Simulation summary

According to r²SCAN+U+rVV10, CsFeI₄ (cesium tetraiodoferrate(III)) (space group I4₁/a, No. 88) has a unit-cell volume of 1126 Å³, a number of atoms in the cell of 24 and a volume per atom of 46.92 Å³. At the HSE06 level, Ta2C (space group R-3m) shows a unit-cell volume (hexagonal axes, 9 atoms) of 124.7 Å³. At the PET-OMAD-S (machine-learned potential) level, Au₇Pd (space group Fm3̄m, No. 225) shows a unit-cell volume (32 atoms) of 530.7 Å³. According to r²SCAN, Pt₃LaB (space group P4mm, No. 99) has a unit-cell volume of 83.85 Å³, a number of atoms in the cell of 5 and a volume per atom of 16.77 Å³. At the HSE06 level, IrLiRb₂O₆ (space group Fm3̄m, No. 225) shows a unit-cell volume (40 atoms) of 564.9 Å³. At the r²SCAN+U level, NaCuO₂ (sodium cuprate(III)) (space group Pmmn, No. 59) shows a unit-cell volume of 268.1 Å³ and a number of formula units Z of 6. According to r²SCAN-L, AuHf (space group P4/nmm, No. 129) has a unit-cell volume of 78.20 Å³ and a number of formula units Z of 2. At the OFR2 level, Zn₂Pt₃Sb (space group P3̄m1, No. 164) shows a unit-cell volume of 97.07 Å³ and a number of formula units Z of 1. At the r²SCAN level, ZrHf₂P₂ (space group P4/mbm, No. 127) shows a unit-cell volume (10 atoms) of 174.2 Å³. According to PBEsol+U, BiVO₄ (bismuth vanadate) (space group C2, No. 5) has a unit-cell volume of 179.5 Å³ and a number of formula units Z of 2. According to EAM (force field), Au₃Pd (space group Fm3̄m, No. 225) has a unit-cell volume (Z = 4) of 266.4 Å³. At the HSE06 level, Zn₂PtBa (space group R3̄m, No. 166) shows a unit-cell volume (hexagonal axes, 12 atoms) of 292.2 Å³ and a volume per atom of 24.35 Å³. According to r²SCAN+rVV10, Ga₇InSb₈ (space group F4̄3m, No. 216) has a unit-cell volume of 1869 Å³ and a number of formula units Z of 4. At the PBEsol level, PdTe5 (space group P-3m1) shows a unit-cell volume (6 atoms) of 163.6 Å³ and a volume per atom of 27.26 Å³. According to PBE, Ba₆SiN₂Te (space group P6̄m2, No. 187) has a unit-cell volume (Z = 1) of 331.1 Å³. According to r²SCAN+U, NiYCaF₇ (space group P2₁, No. 4) has a unit-cell volume (80 atoms) of 996.8 Å³. According to r²SCAN+D3(BJ), WNbS₃Se (space group P3m1, No. 156) has a unit-cell volume of 115.6 Å³ and a number of atoms in the cell of 6. At the r²SCAN level, HfScLaO₅ (space group P2₁, No. 4) shows a unit-cell volume of 440.6 Å³, a number of atoms in the cell of 32 and a volume per atom of 13.77 Å³. At the PBE level, C14 Laves phase Fe₂Nb (space group P6₃/mmc, No. 194) shows a unit-cell volume of 156.5 Å³ and a number of atoms in the cell of 12. According to r²SCAN+rVV10, POCl2F (space group Cmc21) has a unit-cell volume of 436.6 Å³, a number of formula units Z of 4 and a volume per atom of 21.83 Å³. According to PBEsol, AgBiOI2 (space group P21/m) has a unit-cell volume (Z = 2) of 258.2 Å³. At the r²SCAN level, GaCoMnV (space group F4̄3m, No. 216) shows a unit-cell volume of 196.3 Å³ and a number of formula units Z of 4. At the r²SCAN level, Nb₇PdKO₁₉ (space group Pc, No. 7) shows a unit-cell volume of 714.6 Å³, a number of atoms in the cell of 56 and a volume per atom of 12.76 Å³. According to PET-OMAD-S (machine-learned potential), PdS (palladium sulfide) (space group P4₂/mmc, No. 131) has a unit-cell volume of 73.39 Å³, a number of formula units Z of 2 and a volume per atom of 18.35 Å³.